Calculated properties

1. DyMnB4 in Pbam: r2SCAN (remark: 4f moments left out) log moment slope with log volume 2.51, hydrostatic bulk modulus 189 GPa
2. Sn3Ge2Pb7 in P3m1: HSE06 calculated band gap 0.0 eV
3. Heusler GaPd2Sc, Sn as a dilute alloying solute: r2SCAN (remark: it replaces Ga) heat of solution at saturation 0.07 eV, change of volume 6.6 Å³ per solute atom
4. alpha-alumina in R-3c, La_Al–Zr_Al: HSE06 (remark: shallow levels aren't counted) highest stable charge 3 e